Calculated properties

| Formula | Symmetry | Case | Method | Remark | Result |
|---|---|---|---|---|---|
| cubic YB6 | Pm-3m | - | r2SCAN | - | Y 4d projected DOS at the Fermi level (states/eV per Y atom) 0.40; B 2p projected DOS at the Fermi level (states/eV per B atom) 0.060 |
| monoclinic Ba2Mo3O10 | C2/m | - | r2SCAN+U | without LO-TO splitting | highest optical phonon frequency at Γ 874 cm⁻¹ |
| rhombohedral Y3Ag3TeS8 | R-3m | free carriers (electrons) | HSE06+SOC | - | thermoelectric power at 300 K and a carrier density of 1e+18 cm⁻³ -514 μV/K; thermoelectric power at 300 K and a carrier density of 1e+19 cm⁻³ -318 μV/K; thermoelectric power at 300 K and a carrier density of 1e+20 cm⁻³ -140 μV/K; thermoelectric power at 300 K and a carrier density of 1e+21 cm⁻³ -34 μV/K |
| cubic Ni3PtN | Pm-3m | - | r2SCAN | - | magnetic moment 0.31 μB per atom |
| scheelite-type YVO4 | I4_1/a | neutral vanadium antisite on the yttrium site, 24-atom cell | optB86b-vdW | - | M_tot per cell 2 μB; maximum site-projected spin moment 1.763 μB |
| trigonal Ca4Ta2O9 | P-3c1 | neutral tantalum monovacancy, Ta-rich | r2SCAN | - | formation energy E_f 16.13 eV |
| orthorhombic Ba2ZnBiSb | Cmc2_1 | free carriers (electrons) | r2SCAN+SOC | The undoped crystal's own electrons and holes change the coefficient by 10 μV/K or more up to 10¹⁹ per cm³ at 600 K and up to 10¹⁹ at 900 K, and the second set's often at heavier doping and lower temperature too. Those values hang on the gap, and on giving electrons and holes the same relaxation time. r2SCAN usually makes a gap too narrow. HSE06 gives these bands a gap of 0.25 eV | max. power factor/τ (Seebeck magnitude ≥ 100 μV/K, T = 300 K) 1.1 ×10¹⁰ W/(m K² s); max. power factor/τ (Seebeck magnitude ≥ 100 μV/K, T = 600 K) 11 ×10¹⁰ W/(m K² s) |
| SrZn2F6 | P-31m | -1% uniaxial strain along [1-100] | HSE06+BSE | - | binding energy of the first direct exciton 1.744 eV; lowest optically allowed excitonic transition energy 5.956 eV; index of refraction n at a wavelength of 589 nm accounting for electron-hole attraction 1.522 |